Computed values

| Compound | Symmetry | System | Functional | Remark | Result |
|---|---|---|---|---|---|
| Sr2GeI6 | R-3m | - | r2SCAN+rVV10 shifted to the HSE06 gap | - | calculated E_onset − E_g 0.71 eV; direct absorption edge (α = 10 μm⁻¹) 3.56 eV; direct absorption coefficient at 589 nm 0.00 per μm; ideal solar conversion efficiency of a 0.5 micron thick PV cell without phonon-assisted absorption 3.6 % |
| Cu3Nb | P4/nmm | - | PET-OMat-S (machine-learned potential) | - | atomic volume 13.5 Å^3/atom |
| Sn3Na2Te6 | C2/m | - | r2SCAN+rVV10 | - | absorption cross section per particle volume (C_abs/V) for a small sphere immersed in water, 400 to 700 nm 8.7 μm²/μm³; absorption cross section per particle volume (C_abs/V) for a small sphere immersed in water, 700 to 1350 nm 4.9 μm²/μm³ |
| silver plumbite | C2/c | (010) biaxial strain, ε = +2.4% | r²SCAN | - | min. optical phonon freq. at Γ (imag. as negative) 41.66 cm-1; average ε_∞ 6.851; long-wavelength refractive index n_∞ averaged over polarisation directions 2.618 |
| magnesium sulfide/GaAs0.8125Sb0.1875 on GaAs(110) | - | - | HSE06+SOC | - | VBO (MgS − GaAs0.8125Sb0.1875) -2.993 eV; calculated band gap E_g of MgS 4.532 eV; calculated band gap E_g of GaAs0.8125Sb0.1875 1.042 eV |
| lead sulfide (100) (Fm-3m)/germanium telluride (100) (Fm-3m) | - | - | r2SCAN+rVV10 | - | separation work 0.585 J m-2; shortest interfacial contact distance 2.71 Å |
| In3Ga4P7 | R3m | - | GFN1-xTB (tight binding) | - | atomic volume 23.8 Å^3/atom |
| TlNbK6As4 | Pnma | - | r2SCAN+rVV10 shifted to the HSE06 gap | - | index of refraction along a at a wavelength of 589 nm 3.65; refractive index at 589 nm for light polarized along b 3.14; real part of the refractive index for E ∥ c at 589 nm 3.98 |
| VCr2Tl3Se6 | C2/m | - | HSE06 | - | calculated band gap 0.00 eV |
| amorphous La2Hf2O7 | - | Mo on Hf's site, mean over sites | HSE06 | this method missed its lab check; a learned potential made the glass | vertical transition level (+2 → +1) relative to the valence band maximum 3.39 eV; +2 → +1 charge transition level below the conduction band bottom, atoms fixed in the relaxed structure of charge state +2 1.95 eV; vertical transition level (+1 → +2) relative to the valence band maximum 1.22 eV; +1 → +2 charge transition level below the conduction band bottom, atoms fixed in the relaxed structure of charge state +1 4.11 eV; vertical transition level (+1 → 0) relative to the valence band maximum 4.25 eV; +1 → 0 charge transition level below the conduction band bottom, atoms fixed in the relaxed structure of charge state +1 1.08 eV |
| Sn2InI5 | I4/mcm | - | r2SCAN+rVV10 | has imaginary modes; without LO-TO splitting | top zone-centre optical mode 137 cm-1 |
| In3PtPd2Zr3 | P-62m | - | GGA-PBEsol | - | elastic constant C33 144.8 GPa; elastic constant C44 77.89 GPa; polycrystalline Poisson's ratio ν (Hill average) 0.335; polycrystalline longitudinal sound velocity 4.620 km/s; shear sound speed (polycrystalline) 2.302 km/s; Debye temperature from elastic constants 287.8 K |
| Cu4KAsS4 | P21 | substitutional barium on the potassium site | r2SCAN with HSE06 band edges | further charges may be stable | ZPL position for hole capture by a center of charge -1 1.64 eV; Franck–Condon relaxation energy on hole trapping by the -1 charge state 0.31 eV; average vibrational quantum for hole capture by a center of charge -1 16 meV; HR factor S, lower limit (h⁺ capture, charge state -1) 19.5; classical barrier ΔE_b for non-radiative hole capture in the -1 charge state 1.42 eV; emission peak energy for radiative hole capture in charge state -1 1.33 eV |
| Au2In2BiSb | P-4m2 | - | GGA-PBEsol | - | formation energy -0.11 eV/atom |
| CuGa0.75B0.25Se2 | I-42d | random alloy | HSE06 | - | calculated band gap with SOC 1.60 eV |
| SrNiPdSn2 | I-4m2 | - | r²SCAN | - | distance between the nearest nickel and tin atoms 2.59 Å; distance between the nearest palladium and tin atoms 2.59 Å; distance between the nearest strontium and nickel atoms 3.55 Å |